Calculated properties

With HSE06 hybrid DFT, we obtain for In₂AlP₃ [I4̄m2] a total magnetic moment per formula unit of 0.00 μB. Calculations on V2Pt3S4Se6 [P3m1] with r2SCAN+D3(BJ) (remark: another spin order may be lower) yield a magnetic moment per formula unit of 2.33 μB. Calculations on NpCr2Ge2 [I4/mmm] with DFT (PBEsol) (remark: another spin order may be lower) yield a total spin moment of 3.75 μB per formula unit. Calculations on RhS₂ [Pa3̄] with r2SCAN meta-GGA yield a magnetic moment per formula unit of 0.00 μB. With HSE06 hybrid DFT, we obtain for Gd₃Ag₃Si₂Ge [P6̄2m] (remark: other calculations of this phase find no net moment) a total magnetic moment of 21.17 μB/formula unit. With r2SCAN+U, we obtain for NiCr3(PO4)4 [Pm] a net moment per formula unit of 0.00 μB. With HSE06 hybrid DFT, we obtain for FeZn₂InN [P4/mmm] (remark: not the ground state) a magnetic moment of 3.60 μB per formula unit. Calculations on NbNi4P16 [C2/c] with r2SCAN+rVV10 yield a total magnetic moment per formula unit of 0.00 μB.